We ran r²SCAN+rVV10 on C6H6FeN3O2S in P-1 and found that its net magnetization is 0.0 μB per atom. We ran DFT (r2SCAN) on Ca3MnN3 in P6_3/m and found that its net magnetization is 0.0 μB per atom. When GeV4Te4S4 in F-43m is calculated with DFT (r2SCAN), the net magnetization is 0.0 μB per atom. When TlBaFe2Cl8 in C2/m is calculated with r²SCAN+U+rVV10, the net magnetization is 0.8 μB per atom. When Ba2PuO5(OH) in P1 is calculated with DFT (r2SCAN), the net magnetization is 0.1 μB per atom. We ran DFT (r2SCAN) on RbCa3Ge4 in Pmmn and found that its net magnetization is 0.0 μB per atom. We ran DFT (r2SCAN) on Na2CuZnF6 in P2_1/c and found that its net magnetization is 0.1 μB per atom. When chromium(III) sulphate in P2_1/c is calculated with r²SCAN+U, the net magnetization is 0.0 μB per atom. When PrSm2TaO7 in Cmcm is calculated with PBE0 (remark: 4f moments left out), the net magnetization is 0.0 μB per atom. We ran optB86b-vdW on GaClF2 in P4/ncc and found that its net magnetization is 0.0 μB per atom. When fcc Ca in Fm-3m is calculated with LAK, the net magnetization is 0.0 μB per atom. When CuZn in P2_13 is calculated with DFT (r2SCAN), the net magnetization is 0.0 μB per atom. We ran DFT (r2SCAN) on TiVC2 in Pmmn and found that its net magnetization is 0.0 μB per atom. When Cu2Mo(NH3)4(CN)8 in Fdd2 is calculated with r²SCAN+rVV10, the net magnetization is 0.1 μB per atom. When fluorite-type rhodium dihydride is calculated with DFT (r2SCAN), the net magnetization is 0.0 μB per atom. When V5Au7 in C2/m is calculated with PBEsol+SOC (remark: doubtful), the net magnetization is 0.4 μB per atom. We ran SCAN on AgPdO2 in Pmmm and found that its net magnetization is 0.0 μB per atom. We ran r²SCAN+U on MnPdO4 in Cmmm and found that its net magnetization is 0.0 μB per atom. We ran DFT (r2SCAN) on Ti4Mn2Ge5 in Ibam and found that its net magnetization is 0.0 μB per atom. When CsCuHfS3 in Cmcm is calculated with DFT (r2SCAN), the net magnetization is 0.0 μB per atom. We ran r²SCAN+rVV10 on zinc(II) selenide and found that its net magnetization is 0.0 μB per atom. When NiSi31B16P16 in C2 is calculated with DFT (r2SCAN), the net magnetization is 0.0 μB per atom. When Ni4Cu4GaAl7 in P-43m is calculated with DFT (r2SCAN), the net magnetization is 0.0 μB per atom. We ran DFT (r2SCAN) on Nb2ON2F in Cmmm and found that its net magnetization is 0.0 μB per atom.